Simulation summary

## Ni2HoB2C in I4/mmm
r²SCAN results
intensity reflection coefficient at 450 nm: 52 %
intensity reflection coefficient at 550 nm: 49 %
intensity reflection coefficient at 633 nm: 52 %
intensity reflection coefficient at 650 nm: 53 %

## Ba2GaSb2 (barium gallium antimonide) in C2/m
r2SCAN+rVV10 results
intensity reflection coefficient at 450 nm: 36 %
intensity reflection coefficient at 550 nm: 38 %
intensity reflection coefficient at 633 nm: 35 %
intensity reflection coefficient at 650 nm: 34 %

## CaPt2Ge2 in C2/m
r²SCAN results
intensity reflection coefficient at 450 nm: 39 %
intensity reflection coefficient at 550 nm: 48 %
intensity reflection coefficient at 633 nm: 48 %
intensity reflection coefficient at 650 nm: 48 %

## Hf2TaAlB8 (hafnium tantalum aluminum boride) in P6/mmm
r²SCAN results
intensity reflection coefficient at 450 nm: 52 %
intensity reflection coefficient at 550 nm: 53 %
intensity reflection coefficient at 633 nm: 53 %
intensity reflection coefficient at 650 nm: 53 %

## AuInAs2 in P2/m
r²SCAN results
intensity reflection coefficient at 450 nm: 62 %
intensity reflection coefficient at 550 nm: 66 %
intensity reflection coefficient at 633 nm: 64 %
intensity reflection coefficient at 650 nm: 63 %

## NdCu4Au in F-43m
r²SCAN results
intensity reflection coefficient at 450 nm: 54 %
intensity reflection coefficient at 550 nm: 56 %
intensity reflection coefficient at 633 nm: 42 %
intensity reflection coefficient at 650 nm: 39 %

## HfPdPt2 in P4/mmm
r²SCAN results
intensity reflection coefficient at 450 nm: 61 %
intensity reflection coefficient at 550 nm: 60 %
intensity reflection coefficient at 633 nm: 60 %
intensity reflection coefficient at 650 nm: 59 %

## ordered LaGe1.5Si0.5 in Fmmm
r²SCAN results
intensity reflection coefficient at 450 nm: 50 %
intensity reflection coefficient at 550 nm: 51 %
intensity reflection coefficient at 633 nm: 52 %
intensity reflection coefficient at 650 nm: 54 %

## ScWSi (scandium tungsten silicide) in Pnma
r²SCAN results
intensity reflection coefficient at 450 nm: 48 %
intensity reflection coefficient at 550 nm: 51 %
intensity reflection coefficient at 633 nm: 49 %
intensity reflection coefficient at 650 nm: 49 %

## Hf7B4C4 in Immm
r²SCAN results
intensity reflection coefficient at 450 nm: 46 %
intensity reflection coefficient at 550 nm: 47 %
intensity reflection coefficient at 633 nm: 43 %
intensity reflection coefficient at 650 nm: 43 %

## Ba3PtAu in Cmmm
r²SCAN results
intensity reflection coefficient at 450 nm: 16 %
intensity reflection coefficient at 550 nm: 44 %
intensity reflection coefficient at 633 nm: 51 %
intensity reflection coefficient at 650 nm: 52 %

## Ca2Ag2Zn15 intermetallic in R-3m
r²SCAN results
intensity reflection coefficient at 450 nm: 69 %
intensity reflection coefficient at 550 nm: 67 %
intensity reflection coefficient at 633 nm: 68 %
intensity reflection coefficient at 650 nm: 69 %

## Sr2Ni5Sn4 in C2/m
r²SCAN results
intensity reflection coefficient at 450 nm: 38 %
intensity reflection coefficient at 550 nm: 47 %
intensity reflection coefficient at 633 nm: 53 %
intensity reflection coefficient at 650 nm: 54 %

## YMg3Cu8 intermetallic in R3m
r²SCAN results
intensity reflection coefficient at 450 nm: 53 %
intensity reflection coefficient at 550 nm: 69 %
intensity reflection coefficient at 633 nm: 72 %
intensity reflection coefficient at 650 nm: 73 %

## Ca4Mg3 intermetallic in P6/mmm
r²SCAN results
intensity reflection coefficient at 450 nm: 72 %
intensity reflection coefficient at 550 nm: 79 %
intensity reflection coefficient at 633 nm: 85 %
intensity reflection coefficient at 650 nm: 86 %

## Hf2AlC (hafnium aluminum carbide) in R-3m
r²SCAN results
intensity reflection coefficient at 450 nm: 47 %
intensity reflection coefficient at 550 nm: 49 %
intensity reflection coefficient at 633 nm: 49 %
intensity reflection coefficient at 650 nm: 49 %